Computed values

HgZnI4 in P-4m2 by DFT (r2SCAN) -> average in-plane electron effective mass (r2SCAN) 0.29 m_0